DFT results

| crystal | symmetry | functional | remark | result |
|---|---|---|---|---|
| PdCuIn2 | P4/mmm | PET-OMat-S (machine-learned potential) | - | single-crystal elastic constant C44 35.30 GPa; Voigt-Reuss-Hill Poisson ratio ν_VRH 0.394; longitudinal wave speed cL in a polycrystal 3.568 km s⁻¹; polycrystalline transverse sound velocity 1.490 km s⁻¹; elastic-constant Debye temperature TD 192.4 K |
| intermetallic Co4Pd3 | I4/mmm, #139 | EAM (force field) | - | single-crystal elastic constant C44 92.26 GPa; Voigt-Reuss-Hill Poisson ratio ν_VRH 0.356; longitudinal wave speed cL in a polycrystal 5.090 km s⁻¹; polycrystalline transverse sound velocity 2.406 km s⁻¹; elastic-constant Debye temperature TD 344.0 K |
| intermetallic Mo4CoRh | F-43m, #216 | DFT-HSE06 | - | single-crystal elastic constant C44 87.29 GPa; maximum local spin moment 2.401 Bohr magnetons; Voigt-Reuss-Hill Poisson ratio ν_VRH 0.328; longitudinal wave speed cL in a polycrystal 5.724 km s⁻¹; polycrystalline transverse sound velocity 2.894 km s⁻¹; elastic-constant Debye temperature TD 387.5 K |
| La2AlTe (lanthanum aluminum telluride) | R-3m, #166 | SevenNet-l3i5 (machine-learned potential) | doubtful: it relaxed to a cell whose proportions differ from the given one's by over 8% | single-crystal elastic constant C44 38.04 GPa; Voigt-Reuss-Hill Poisson ratio ν_VRH 0.317; longitudinal wave speed cL in a polycrystal 3.538 km s⁻¹; polycrystalline transverse sound velocity 1.832 km s⁻¹; elastic-constant Debye temperature TD 187.5 K |